Simulation summary

- Cs2CaHfTe4 (I-42m, no. 121): DD-r2SCANH with spin-orbit coupling excess of the least direct gap over the band gap by DD-r2SCANH 0.00 eV
- SrGaGeH (P3m1): DD-r2SCANH with spin-orbit coupling excess of the least direct gap over the band gap by DD-r2SCANH 0.21 eV
- LiTlO2 (R-3m, no. 166): DD-r2SCANH with spin-orbit coupling excess of the least direct gap over the band gap by DD-r2SCANH 0.13 eV
- K2Na3Cd5O5F5 (P4mm, no. 99): DD-r2SCANH with spin-orbit coupling excess of the least direct gap over the band gap by DD-r2SCANH 1.23 eV
- KSbSe2 (C2/c, no. 15): DD-r2SCANH with spin-orbit coupling excess of the least direct gap over the band gap by DD-r2SCANH 0.06 eV
- TlSH (P21/m): DD-r2SCANH with spin-orbit coupling excess of the least direct gap over the band gap by DD-r2SCANH 0.54 eV
- ZrS3 (P21/m): DD-r2SCANH with spin-orbit coupling excess of the least direct gap over the band gap by DD-r2SCANH 0.08 eV
- RbIBr2 (R-3m, no. 166): DD-r2SCANH with spin-orbit coupling excess of the least direct gap over the band gap by DD-r2SCANH 0.38 eV